α-PbO2-type MnF2 by r2SCAN meta-GGA → magnetisation μ0M in r2SCAN 0.00 T